Task: estimate the r²SCAN result for Hf3TiO8 [Cmmm].
Answer: conventional cell volume 247.2 Å³ and number of formula units Z 2

Task: estimate the AM05 result for HfTa2CN2 [P3m1].
Answer: conventional cell volume (6 atoms) 65.70 Å³

Task: estimate the PET-OMat-S (machine-learned potential) result for Cs3Ag3P2 [R-3m].
Answer: conventional cell volume (hexagonal axes, 24 atoms) 803.9 Å³ and volume per atom 33.50 Å³

Q: What does r2SCAN+U give for RhIrWO6 [P321]?
A: The conventional cell volume (27 atoms) is 288.6 Å³.